Computed values

compound	symmetry	functional	remark	result
hexagonal-diamond germanium	-	r2SCAN meta-GGA	-	unit cell volume 91.58 Å³; number of atoms in the cell 4
tetragonal Ta4CrFe3	P4/mmm	DFT (PBEsol)	-	unit cell volume 111.6 Å³; number of formula units Z 1
tetragonal Sc2MnGa	P4/mmm	MACE-MPA-0 (machine-learned potential)	-	unit cell volume (Z = 1) 72.81 Å³
Ba2TiPbO6	P4/mmm	SevenNet-0 (machine-learned potential)	-	unit cell volume (10 atoms) 147.4 Å³
defect chalcopyrite zinc indium selenide	-	HSEsol	-	unit cell volume (14 atoms) 371.4 Å³
TiNiCo2	P4/mmm	DFT (PBEsol)	-	unit cell volume (4 atoms) 44.56 Å³; volume per atom 11.14 Å³
cubic tantalum dihydride	Fm-3m	DFT-LDA	-	unit cell volume 89.05 Å³; number of atoms in the cell 12; volume per atom 7.421 Å³
rhombohedral CrIr2Pd	R-3m	r2SCAN meta-GGA	-	unit cell volume (hexagonal axes) 168.7 Å³; number of formula units Z 3; volume per atom 14.06 Å³
NaCl-type yttrium monosulfide	-	DFT (PBE)	-	unit cell volume (Z = 4) 168.9 Å³
AlSb	Cmcm	r2SCAN meta-GGA	doubtful: it relaxed to a cell whose proportions differ from the given one's by over 8%	unit cell volume (8 atoms) 199.6 Å³
triclinic Cs2Se2O5	P1	SevenNet-l3i5 (machine-learned potential)	-	unit cell volume (Z = 1) 249.2 Å³
Ti2CS	P63/mmc	DFT (PBEsol)	-	unit cell volume 96.69 Å³; number of formula units Z 2
orthorhombic TlRaCl3	Pnma	r2SCAN meta-GGA	-	unit cell volume 685.4 Å³; number of formula units Z 4
Fe5Sn7	I4mm	r2SCAN meta-GGA	-	unit cell volume 468.0 Å³; number of atoms in the cell 24
orthorhombic Cs2Cu2NbTe4	C222	r2SCAN+rVV10	-	unit cell volume (18 atoms) 578.3 Å³
orthorhombic strontium pyroantimonate	Imma	r2SCAN meta-GGA	-	unit cell volume (44 atoms) 600.2 Å³; volume per atom 13.64 Å³
monoclinic Sr3Pb3Cu3O8Cl	Pm	r2SCAN+U+rVV10	-	unit cell volume (Z = 1) 287.5 Å³
VPbO2	R-3m	DFT (PBEsol)	-	unit cell volume (hexagonal axes) 170.8 Å³; number of atoms in the cell 12; volume per atom 14.24 Å³
rhombohedral ZnCdSe2	R3m	WC	-	unit cell volume (hexagonal axes, 24 atoms) 619.7 Å³
CuAu-type InGaP2	-	GFN1-xTB (tight binding)	-	unit cell volume 96.25 Å³; number of formula units Z 1
Sn6SSe2Te3	C2/m	PET-OMAD-S (machine-learned potential)	-	unit cell volume (Z = 2) 674.1 Å³
cubic Li3VS4	P-43m	r2SCAN meta-GGA	-	unit cell volume (8 atoms) 208.5 Å³; volume per atom 26.06 Å³
rutile nickel(II) fluoride	-	r2SCAN meta-GGA	-	unit cell volume (Z = 2) 66.07 Å³
IrNiCuGa3	P4mm	r2SCAN meta-GGA	-	unit cell volume (6 atoms) 78.14 Å³; volume per atom 13.02 Å³
trigonal GeSi6C	P3m1	SG4	-	unit cell volume 140.9 Å³; number of atoms in the cell 8
NaCdVO4	Cmcm	r2SCAN meta-GGA	-	unit cell volume 374.1 Å³; number of atoms in the cell 28; volume per atom 13.36 Å³
monoclinic Mn2VS4	P2/m	r2SCAN+rVV10	-	unit cell volume 483.6 Å³; number of formula units Z 4; volume per atom 17.27 Å³
tetragonal ditungsten boride	I4/mcm	r2SCAN meta-GGA	-	unit cell volume (Z = 4) 147.1 Å³
MnRhGe	Pnma	r2SCAN meta-GGA	-	unit cell volume 179.0 Å³; number of atoms in the cell 12; volume per atom 14.92 Å³
orthorhombic HfNb2TiO8	Pmmm	MACE-MPA-0 (machine-learned potential)	-	unit cell volume 144.9 Å³; number of formula units Z 1
monoclinic Sn2IrO6	P2_1/c	r2SCAN+rVV10	-	unit cell volume (18 atoms) 207.7 Å³
VW4S9Te	R3m	r2SCAN+D3(BJ)	-	unit cell volume (hexagonal axes, 45 atoms) 830.1 Å³